Within DFT-r2SCAN, ScWMo (Imma) is found to have a volume of 18.2 Å3/atom.